compound, symmetry, theory, result
AuBi, P63/mmc, WC, cell volume 100.9 Å³; number of atoms in the cell 4
NbCoRu, P63/mmc, DFT-r2SCAN, unit cell volume 82.02 Å³; number of formula units Z 2